Computed values

We ran HSE06+BSE on SrPtO₃ (P6₃22, no. 182) and found that its photon energy of the first optically allowed exciton resonance is 3.264 eV.
We ran HSE06+BSE on CaRhO₆I (P312, no. 149) and found that its photon energy of the first optically allowed exciton resonance is 2.469 eV.
When KMgRhCl₆ (P312, no. 149) (using the RbMgRhCl₆ cell parameters) is calculated with G0W0+BSE, the photon energy of the first optically allowed exciton resonance is 4.206 eV.